With r²SCAN+rVV10, we obtain for Rb$_2$LiSc$_3$S$_6$ (R$\bar{3}$m, no. 166) a magnetization M of 0.00 μB/atom.
With PBEsol, we obtain for FeO (Fm-3m) a magnetization M of 2.00 μB/atom.
Calculations on a 2D form of Mn$_2$SSe$_2$ (bilayer, parallel stacking, Se over Se) with r²SCAN+rVV10+SOC yield a magnetization M of 1.60 μB/atom.
Calculations on Ag$_4$W$_9$S$_{18}$I$_4$ (C2, no. 5) with r²SCAN+rVV10 yield a magnetization M of 0.00 μB/atom.
Calculations on Rb$_2$CoMnSe$_4$ (Fddd, no. 70) with r²SCAN+rVV10 yield a magnetization M of 0.00 μB/atom.
Calculations on β-triniobium octabromide with optB86b-vdW yield a magnetization M of 0.00 μB/atom.
With PBEsol, we obtain for Y$_3$C$_2$S (P6$_3$/mmc, no. 194) a magnetization M of 0.00 μB/atom.
Calculations on Rb2MnSnTe4 (Fddd) with r²SCAN+rVV10 yield a magnetization M of 0.00 μB/atom.
Calculations on CrSi4O10 (P-1) with r²SCAN+U yield a magnetization M of 0.13 μB/atom.
Calculations on Cd$_2$V$_3$O$_8$ (C2/m, no. 12) with r²SCAN yield a magnetization M of 0.23 μB/atom.
Calculations on MgFeO4 (Pnc2) (on the lattice of MgRuO4) with r²SCAN yield a magnetization M of 0.33 μB/atom.
Calculations on hexagonal manganese monoarsenide with PBE yield a magnetization M of 1.45 μB/atom. Experimentally, it has a saturation moment per atom of 1.7 μB (NiAs type, 0 K).
Calculations on Ra$_2$AuScO$_4$ (P4/mmm, no. 123) with r²SCAN yield a magnetization M of 0.00 μB/atom.
Calculations on Rb$_3$NiO$_2$ (P4$_1$2$_1$2, no. 92) with r²SCAN yield a magnetization M of 0.17 μB/atom.
Calculations on TiFe$_2$Pt$_8$ (C2/m, no. 12) with r²SCAN yield a magnetization M of 0.71 μB/atom.
Calculations on NbAgCo$_3$Ni (R3m, no. 160) with WC yield a magnetization M of 0.45 μB/atom.
With r²SCAN+rVV10, we obtain for Mn$_3$SiBi$_2$ (P$\bar{1}$, no. 2) a magnetization M of 0.37 μB/atom.
Calculations on CoPd (P4/nmm, no. 129) with PBEsol+SOC yield a magnetization M of 1.03 μB/atom. In the lab, CoPd (Fm-3m) shows a saturation moment per atom of 1.16 μB (extrapolated to 0 K and infinite field, magnetic induction).
Calculations on Ba$_2$PaOsO$_8$ (P$\bar{1}$, no. 2) with r²SCAN yield a magnetization M of 0.00 μB/atom.
Calculations on Mg$_2$CrNb$_2$O$_8$ (P$\bar{1}$, no. 2) with r²SCAN+U yield a magnetization M of 0.00 μB/atom.
Calculations on Cs3Np2Br9 (R-3c) with r²SCAN+U yield a magnetization M of 0.00 μB/atom.
With r²SCAN+U, we obtain for CrHfF$_6$ (I4/mmm, no. 139) a magnetization M of 0.00 μB/atom.
Calculations on LiMnBr$_4$ (P2/m, no. 10) with r²SCAN+U+rVV10 yield a magnetization M of 0.67 μB/atom.
Calculations on Lu2MgSe4 (Fd-3m) with r²SCAN+rVV10 yield a magnetization M of 0.00 μB/atom.